Computed values

| compound | symmetry | functional | N(E_F) with SOC [per eV per atom] |
|---|---|---|---|
| Ca3Pt8Ag | R3m | r2SCAN meta-GGA | 0.58 |
| KCuSbI6 | C2 | r2SCAN+U+rVV10 | 0.37 |